{"formula": "ordered BeTe0.75Se0.25", "sg": "P-43m, #215", "xc": "PET-OMAD-S (machine-learned potential)", "cell volume V (8 atoms) [Å³]": 166.1, "volume per atom [Å³]": 20.76}
{"formula": "NaCl-type rubidium bromide", "xc": "PBEsol", "cell volume V (Z = 4) [Å³]": 321.2}
{"formula": "lead hafnate (PbHfO3)", "sg": "Pnma, #62", "xc": "r2SCAN", "cell volume V (Z = 4) [Å³]": 299.6}
{"formula": "Y8TiN6", "sg": "R-3, #148", "xc": "r2SCAN+rVV10", "cell volume V (hexagonal axes, 45 atoms) [Å³]": 783.5}
{"formula": "Zr4AsSe5", "sg": "C2/m, #12", "xc": "r2SCAN", "cell volume V (Z = 2) [Å³]": 476.1, "volume per atom [Å³]": 23.81}
{"formula": "K4GeSe4", "sg": "P-43n, #218", "xc": "r2SCAN+rVV10", "cell volume V (Z = 8) [Å³]": 2297}
{"formula": "ScSi2TaO8", "sg": "I-4m2", "xc": "PBEsol", "cell volume V [Å³]": 248.2, "number of atoms in the cell": 24}
{"formula": "zinc telluride (ZnTe)", "sg": "P63mc, #186", "xc": "Stillinger-Weber (force field)", "cell volume V (Z = 4) [Å³]": 227.1}
{"formula": "ZrIrPdAl", "sg": "F-43m, #216", "xc": "PET-MAD-S 1.6 (machine-learned potential)", "cell volume V [Å³]": 259.9, "number of formula units Z": 4}
{"formula": "BaNb5O13", "sg": "Pbcm", "xc": "r2SCAN", "cell volume V (Z = 4) [Å³]": 1029}
{"formula": "dihafnium silicide (Hf2Si)", "sg": "I4/mcm, #140", "xc": "LDA", "cell volume V (Z = 4) [Å³]": 213.0}
{"formula": "Li2In2GeSe6", "sg": "Cc, #9", "xc": "PBE0", "cell volume V (44 atoms) [Å³]": 1169}
{"formula": "tantalum (Ta)", "sg": "Fd-3m, #227", "xc": "BLYP", "cell volume V [Å³]": 464.3, "number of atoms in the cell": 24, "volume per atom [Å³]": 19.34}
{"formula": "ordered Hg0.4Cd0.6S0.4Se0.6", "sg": "R3m, #160", "xc": "PET-OMat-S (machine-learned potential)", "cell volume V (hexagonal axes, 30 atoms) [Å³]": 861.4, "volume per atom [Å³]": 28.71}
{"formula": "inverse perovskite Sr3PbO", "xc": "r2SCAN", "cell volume V [Å³]": 139.0, "number of formula units Z": 1, "volume per atom [Å³]": 27.80}
{"formula": "In3Se2SF3", "sg": "R32, #155", "xc": "PET-MAD-S 1.6+D3(BJ) (machine-learned potential)", "cell volume V (hexagonal axes) [Å³]": 487.4, "number of atoms in the cell": 27, "volume per atom [Å³]": 18.05}
{"formula": "Co6O5F7", "sg": "P1, #1", "xc": "r2SCAN+U", "cell volume V (18 atoms) [Å³]": 187.9}
{"formula": "Ni3GaAs3", "sg": "Pmn21", "xc": "r2SCAN+rVV10", "cell volume V (28 atoms) [Å³]": 406.0}
{"formula": "CuNCO", "sg": "P21/m, #11", "xc": "r2SCAN+D3(BJ)", "cell volume V [Å³]": 102.2, "number of atoms in the cell": 8}
{"formula": "Mg4Ti3O10", "sg": "I41/a, #88", "xc": "HSE06", "cell volume V [Å³]": 1499, "number of atoms in the cell": 136}
{"formula": "CoNiW2P4", "sg": "P-3m1", "xc": "r2SCAN", "cell volume V [Å³]": 105.8, "number of atoms in the cell": 8}
{"formula": "GeSi2C2Sn", "sg": "Cm", "xc": "PBE", "cell volume V [Å³]": 186.1, "number of atoms in the cell": 12}
{"formula": "MgZnW2O8", "sg": "P2, #3", "xc": "MACE-MPA-0 (machine-learned potential)", "cell volume V [Å³]": 138.7, "number of formula units Z": 1}
{"formula": "Ti3C2N", "sg": "Immm, #71", "xc": "r2SCAN", "cell volume V [Å³]": 119.3, "number of formula units Z": 2}